[GGA-PBE] Pb₄MgRb₂ (Cmc2₁, orthorhombic): magnetic moment = 0.00 μB/formula unit
[LDA+U] Fe₂NaIO₆ (R3, rhombohedral): magnetic moment = 0.00 μB/formula unit
[r2SCAN meta-GGA] Al₂YbGe₂ (P-3m1, trigonal): magnetic moment = 0.00 μB/formula unit
[r2SCAN+U+rVV10] CoBr2 (I-42d): magnetic moment = 0.00 μB/formula unit